With r2SCAN+U, we obtain for Ag₂MgCoF₆ (P2₁/c, #14) a calculated band gap of 2.31 eV.

With DFT (r2SCAN), we obtain for Fe3Si (Pm-3m) a colour CIELAB (L*) of 84, a colour CIELAB (a*) of -3, a colour CIELAB (b*) of 10 and a colour CIELAB (C*) of 11.

Calculations on BiAuIn₄Se₈ (R3m, #160) with r2SCAN+rVV10 yield a field gradient Vzz (Bi) of -6.68 ×10²¹ V/m², a field gradient's asymmetry (Bi) of 0.00, a quadrupole coupling size (Bi) of 68.2 MHz and a highest NQR line (Bi) of 11.4 MHz.

With DFT (r2SCAN), we obtain for ZrTiCo (P4/nmm, #129) (remark: metallic, and in good metals electrons carry most of the heat) a bulk over shear modulus of 3.30, a longitudinal sound speed of 5.52 km/s, a transverse sound speed of 2.57 km/s, a mean sound speed of 2.89 km/s, a Debye temperature of 336 K and a minimum lattice thermal conductivity of 0.90 W/(m K).

With DFT-PBEsol, we obtain for CGe₂Si₅ (P3m1, #156) a formation energy of 0.30 eV per atom.

With DFT (r2SCAN), we obtain for Ba3InRhO6 (R-3c) (at 300 K) a lattice thermal conductivity (a) of 4.7 W/(m K), a lattice thermal conductivity (b) of 4.7 W/(m K) and a lattice thermal conductivity (c) of 8.1 W/(m K).

With DFT (r2SCAN), we obtain for CeFe₂Ge₂ (I4/mmm, #139) a mean interband ε2 from 800 to 2500 nm of 38.

Calculations on Rb₂CuCrS₄ (Fddd, #70) with r2SCAN+rVV10 yield an electrons per atom (filled shells, Rb 4p) of 6.0, a band centre from the Fermi level (filled shells, Rb 4p) of -10.90 eV, an electrons per atom (filled shells, Cu 3d) of 9.6, a band centre from the Fermi level (filled shells, Cu 3d) of -2.70 eV, an electrons per atom (filled shells, Cr 3d) of 5.0 and a band centre from the Fermi level (filled shells, Cr 3d) of -3.10 eV.

With r2SCAN+rVV10 with HSE06 band edges, we obtain for the TeO₂/GaGeTe vdW heterojunction an electron barrier from the lower sheet into the upper of 0.753 eV.

With DFT (r2SCAN), we obtain for Zr6Ru5Ir (Immm) a resistivity times mean free path along worst axis of 17.8 ×10⁻¹⁶ Ω m².

With a dielectric-dependent hybrid + spin-orbit coupling, we obtain for the PbZrO₃/KNbO₃ heterojunction (substrate: Ba₀.₅Pb₀.₅SnO₃(001)) a hole barrier from the first layer into the second of 0.531 eV, a calculated first layer's gap of 3.570 eV and a calculated second layer's gap of 2.692 eV.

Calculations on TaFe2Ni (P4/mmm) with DFT (r2SCAN) yield a mean interband ε2 from 800 to 2500 nm of 27.

With PET-OMat-S (machine-learned potential), we obtain for CsBiS₂ (R3m, #160) a volume of 31.3 Å³ per atom.

With r2SCAN+rVV10 with HSE06 band edges, we obtain for P on S's site in KNdS2 (R-3m) (remark: further charges may be stable) a zero phonon line (electron capture at charge 0) of 1.64 eV, a relaxation energy (electron capture at charge 0) of 0.52 eV, a mean phonon energy (electron capture at charge 0) of 26 meV, a lower bound on the Huang Rhys factor (electron capture at charge 0) of 20.2, a classical barrier to nonradiative capture (electron capture at charge 0) of 0.60 eV and an emission peak if radiative (electron capture at charge 0) of 1.12 eV.

Calculations on a neutral tantalum vacancy (V_Ta) in TaAgS₂ (P6₃/mmc, #194) (relative to the pure elements, supercell of 32 atoms) with DFT-PBEsol yield a formation energy of 4.96 eV.

Calculations on C₂H₆Hg (P2₁/c, #14) with HSE06+D3 yield a calculated band gap of 5.22 eV.